| Formula | Space group | Functional | Remark | net moment m per formula unit [Bohr magnetons] |
|---|---|---|---|---|
| α-sodium hydroxide | Cmcm, no. 63 | r2SCAN+rVV10 | - | 0.00 |
| BaMn2O(AsO4)2 | C2 | r2SCAN+U | the magnetic order is undecided | 8.00 |
| OsNdI | P-3m1, no. 164 | vdW-DF-cx | 4f moments left out | 0.00 |
| Be₂Pd₂Sr | I4/mmm, no. 139 | DFT (PBEsol) | - | 0.00 |
| YLuCl₆ | R3, no. 146 | r2SCAN+rVV10 | - | 0.00 |
| MoRbO₂ | R-3m, no. 166 | r2SCAN+U | - | 0.00 |
| PdTlFr₂F₆ | Fm-3m, no. 225 | r2SCAN meta-GGA | - | 0.00 |
| Na5Zr2F13 | C2/m | r2SCAN meta-GGA | - | 0.00 |